Calculated properties

Calculations on Pb2P2O5 (Immm) with DFT-r2SCAN yield a unit cell volume of 350.5 Å³ and a number of atoms in the cell of 18.
With DFT-PBEsol, we obtain for triclinic BaSiTe3 (No. 2) a volume of the conventional unit cell of 349.9 Å³ and a number of formula units Z of 2.